Simulation summary

monoclinic AsBaSb (P2_1/m)
functional: HISS
conventional cell volume: 194.3 Å³
number of formula units Z: 2

monoclinic As2STe2 (P2_1/c)
functional: r2SCAN+rVV10
conventional cell volume (Z = 4): 565.2 Å³

zircon-type LuO4V (I4_1/amd)
functional: r²SCAN
conventional cell volume (24 atoms): 308.2 Å³

cubic potassium technetium oxide (KTcO3) (Pm-3m)
functional: r2SCAN+rVV10
conventional cell volume: 58.20 Å³
number of formula units Z: 1
volume per atom: 11.64 Å³

orthorhombic scandium gallium germanide (ScGaGe) (Cmcm)
functional: HSE
conventional cell volume: 218.0 Å³
number of formula units Z: 4

monoclinic scandium germanide (ScGe) (P2_1/m)
functional: HSE
conventional cell volume: 76.13 Å³
number of atoms in the cell: 4

TeO3 (C2/m)
functional: r2SCAN+D3(BJ)
conventional cell volume: 218.1 Å³
number of atoms in the cell: 16

triclinic C6H5BrN2 (P-1)
functional: rVV10
conventional cell volume (28 atoms): 339.6 Å³
volume per atom: 12.13 Å³

rhombohedral scandium indium gallium oxide (ScIn2GaO6) (R3)
functional: r2SCAN+D3(BJ)
conventional cell volume (hexagonal axes, Z = 3): 347.1 Å³

cubic Hf-Ag compound Hf3Ag (Pm-3m)
functional: r²SCAN
conventional cell volume: 82.40 Å³
number of formula units Z: 1
volume per atom: 20.60 Å³

orthorhombic ordered TaSi0.5Ge0.5 (Pmmm)
functional: PET-OMAD-S (machine-learned potential)
conventional cell volume (4 atoms): 63.79 Å³
volume per atom: 15.95 Å³

Ta4Pt4AlIn3 (P-43m)
functional: HSE
conventional cell volume: 234.2 Å³
number of formula units Z: 1